DFT results

Task: estimate the r²SCAN+rVV10 result for IrSeI (C2/m, no. 12).
Answer: dNN(Ir–Se) 2.45 angstrom and dNN(Ir–I) 2.73 angstrom

Q: What does r²SCAN+rVV10 give for SnLaSb₂ (C222₁, no. 20)?
A: The closest Sn–Sn contact distance is 2.97 angstrom, the dNN(Sn–Sb) is 2.99 angstrom, the closest Sb–Sb contact distance is 3.20 angstrom and the dNN(La–Sb) is 3.31 angstrom.

Q: What does r2SCAN meta-GGA give for La4In5S13 (Pbam)?
A: The dNN(In–S) is 2.46 angstrom and the dNN(La–S) is 2.92 angstrom.

Q: What does r2SCAN meta-GGA give for Y3PtAl5 (P-62m)?
A: The dNN(Pt–Al) is 2.71 angstrom, the closest Al–Al contact distance is 2.77 angstrom and the dNN(Y–Pt) is 2.91 angstrom.